First-principles data

| compound | space group | system | theory | result |
|---|---|---|---|---|
| LaC2IO6 | C2/c, no. 15 | at T = 300 K | r²SCAN | median group velocity vg of the heat carriers 3.0 km/s |
| YNbNi10 | Pmmm | - | r²SCAN | principal component of the electric field gradient at the yttrium site 7.09 ×10²¹ V/m²; quadrupole asymmetry parameter for yttrium 0.01; principal component of the electric field gradient at the niobium site 11.9 ×10²¹ V/m²; quadrupole asymmetry parameter for niobium 0.14; size of the Nb NMR quadrupolar coupling CQ 91.9 MHz; highest nuclear quadrupole resonance frequency of niobium 15.3 MHz |
| Ca2MgPuO6 (calcium magnesium plutonium oxide) | P21/c, no. 14 | - | r²SCAN | m*_DOS (electrons) 6.0 m_e; 300 K effective density of conduction-band states NC 3.7e+20 cm⁻³; gap to the next-higher conduction band in the same spin channel 0.00 eV; energy separation to the opposite-spin conduction band minimum 0.63 eV; hole effective mass 4.5 m_e; effective hole mass for density of states calculations 3.5 m_e |
| Co5RhO8 (cobalt rhodium oxide) | R-3m, no. 166 | at T = 300 K | r2SCAN+U | frequency at 50% cumulative lattice thermal conductivity 92 cm^-1; frequency at 90% cumulative lattice thermal conductivity 230 cm^-1 |
| Sc4SnSbO | Cmcm, no. 63 | - | r²SCAN | optical dielectric constant (real part, 633 nm) 5.9; Im(ε) at 633 nm 11 |
| rhombohedral As2Te3 | - | (0001)-oriented surface, outermost layer Te, subsurface As, from the bulk band edges | HSE | surface electron affinity 4.35 eV |
| Ag2GaBSe4 | P1, no. 1 | non-spin-polarized | r2SCAN+rVV10 | formation energy from the elements -0.32 eV atom⁻¹ |
| AuTeH | P-1, no. 2 | - | rVV10 | density of states within about 0.2 eV of the Fermi energy 0.128 states/eV per atom; G_Hill 7.53 GPa; modulus of elasticity (Hill average) 20.15 GPa; Hill-averaged Poisson ratio 0.338; longitudinal sound speed in the polycrystalline material 2.066 km/s; transverse wave speed cT in a polycrystalline solid 1.023 km/s |